DFT results

- tetragonal Ag2Bi2O2SeS [P4mm], n-type carriers: HSE06 + SOC peak relaxation-time-normalized power factor at 300 K 2.3 ×10¹⁰ W/(m K² s), peak relaxation-time-normalized power factor at 600 K 7.6 ×10¹⁰ W/(m K² s), peak relaxation-time-normalized power factor at 900 K 16 ×10¹⁰ W/(m K² s)
- orthorhombic Al5Sb3Te3 [Pmm2], n-type carriers: r²SCAN + SOC peak relaxation-time-normalized power factor at 300 K 15 ×10¹⁰ W/(m K² s), peak relaxation-time-normalized power factor at 600 K 49 ×10¹⁰ W/(m K² s), peak relaxation-time-normalized power factor at 900 K 87 ×10¹⁰ W/(m K² s)